First-principles data

Crystal	Symmetry	Method	Remark	Result
Pd$_{2}$CuZn	P4/mmm, #123	DFT-r2SCAN	-	cell volume V 54.04 Å³; number of formula units Z 1
CdMnSi	P4/nmm, #129	SevenNet-0 (machine-learned potential)	not the ground state; doubtful: it relaxed to a cell whose proportions differ from the given one's by over 8%	cell volume (Z = 2) 100.6 Å³; volume per atom 16.76 Å³
B$_{4}$P$_{3}$N	P$\bar{4}$3m, #215	GFN1-xTB (tight binding)	-	unit cell volume (Z = 1) 82.70 Å³
NiSnPoO	P4/nmm	r²SCAN+rVV10	-	unit cell volume (8 atoms) 186.7 Å³
Ge$_{3}$Si$_{2}$	R$\bar{3}$m, #166	PET-OMAD-S (machine-learned potential)	-	volume of the unit cell (hexagonal axes) 646.1 Å³; number of formula units Z 6
ZnSnSbP	Cc, #9	DFT-PBEsol	-	volume of the conventional unit cell 420.5 Å³; number of formula units Z 4
Na$_{6}$SrTh$_{6}$F$_{30}$	R$\bar{3}$, #148	r²SCAN+rVV10	-	unit cell volume (hexagonal axes, 129 atoms) 1806 Å³; volume per atom 14.00 Å³
Al$_{4}$Hf$_{2}$C$_{5}$	R$\bar{3}$m, #166	DFT-PBEsol	-	volume of the unit cell (hexagonal axes) 386.1 Å³; number of atoms in the cell 33
K2PbPdF6	Fm-3m	DFT-r2SCAN	-	unit cell volume (Z = 4) 740.8 Å³
WRh	P4/nmm, #129	DFT (LDA)	-	unit cell volume (Z = 4) 114.7 Å³
KYSiS$_{4}$	P2$_{1}$, #4	DFT-r2SCAN	-	cell volume V 347.6 Å³; number of atoms in the cell 14
hexagonal Ni$_{2}$Si	-	GFN1-xTB (tight binding)	-	volume of the conventional unit cell (Z = 2) 76.17 Å³